La₃ReO₆Cl₃ [P6₃/m, hexagonal] | r2SCAN | energy above hull: 0.0 meV/atom | cohesive energy: 6.09 eV/atom | density: 6.36 g/cm³ | formation energy with spin-orbit coupling: -2.990 eV/atom
Li5TaO5 [C2/m] | r2SCAN | energy above hull: 4 meV/atom | cohesive energy: 5.26 eV/atom | density: 4.61 g/cm³ | formation energy with spin-orbit coupling: -2.525 eV/atom
SrMgP₃O₂N₅ [P2₁/c, monoclinic] | r2SCAN | energy above hull: 0.0 meV/atom | cohesive energy: 5.17 eV/atom | density: 3.61 g/cm³
C31H41ClCuN5O [P1] | r2SCAN+rVV10 | energy above hull: 144 meV/atom | cohesive energy: 4.70 eV/atom | density: 1.40 g/cm³
NaSeO₂ [P2/c, monoclinic] | r2SCAN+rVV10 | energy above hull: 43 meV/atom | cohesive energy: 3.70 eV/atom | density: 3.65 g/cm³
Zn₄In₂O₇ [P6₃/mmc, hexagonal] | r2SCAN | energy above hull: 79 meV/atom | cohesive energy: 3.99 eV/atom | density: 6.11 g/cm³
Rb₃Tm₂BiS₆ [C2/m, monoclinic] | r2SCAN+rVV10 (remark: 4f levels left out) | energy above hull: 0.0 meV/atom | density: 5.14 g/cm³
CrPSe₃ [Pnma, orthorhombic] | r2SCAN+rVV10 | energy above hull: 31 meV/atom | cohesive energy: 3.52 eV/atom | density: 4.93 g/cm³
wurtzite BP | r2SCAN | energy above hull: 14 meV/atom | cohesive energy: 5.26 eV/atom | density: 2.97 g/cm³; vs experiment: BP (F-43m): cohesive energy 5.04 eV per atom (heats of formation); BP (sphalerite, F-43m): density 2.89 g/cm³ (300 K, pycnometry)
Tl₂ScCl₅ [Cmcm, orthorhombic] | r2SCAN+rVV10 | energy above hull: 99 meV/atom | cohesive energy: 3.74 eV/atom | density: 3.92 g/cm³ | formation energy with spin-orbit coupling: -1.757 eV/atom
Tl₂CoI₄ [P2₁/m, monoclinic] | r2SCAN+U+rVV10 | energy above hull: 0.0 meV/atom | density: 5.99 g/cm³ | formation energy with spin-orbit coupling: -0.475 eV/atom
HgCoPu₂O₈ [Cmmm, orthorhombic] | r2SCAN+U | energy above hull: 63 meV/atom | density: 9.06 g/cm³ | formation energy with spin-orbit coupling: -2.178 eV/atom